At the HSE06 level, CuZn3InS5 [P1] shows a hole Fermi surface complexity factor (HSE06) of 1.2, a m$_h$* in the lightest direction (HSE06) of 0.74 m_e, a HSE06 hole effective mass along the heaviest direction of 2.65 m_e, a min[E$_{VB1}$(k) − E$_{VB2}$(k)] for the top two valence bands near the VBM (HSE06) of 0.04 eV, an assured hole Fermi surface complexity factor (HSE06) of 1.2 and an assured valence-band density of states effective mass at the HSE06 level of 1.43 m_e.
At the HSE06 level, CaY$_2$O$_4$ [Cmce] shows a hole Fermi surface complexity factor (HSE06) of 2.1, a m$_h$* in the lightest direction (HSE06) of 0.85 m_e, a HSE06 hole effective mass along the heaviest direction of 48.88 m_e, a min[E$_{VB1}$(k) − E$_{VB2}$(k)] for the top two valence bands near the VBM (HSE06) of 0.28 eV, an assured hole Fermi surface complexity factor (HSE06) of 2.0 and an assured valence-band density of states effective mass at the HSE06 level of 2.60 m_e.
According to HSE06, inverse spinel zinc orthostannate [Imma] has a hole Fermi surface complexity factor (HSE06) of 5.5, a m$_h$* in the lightest direction (HSE06) of 0.75 m_e, a min[E$_{VB1}$(k) − E$_{VB2}$(k)] for the top two valence bands near the VBM (HSE06) of 0.25 eV, an assured hole Fermi surface complexity factor (HSE06) of 3.1 and an assured valence-band density of states effective mass at the HSE06 level of 3.61 m_e.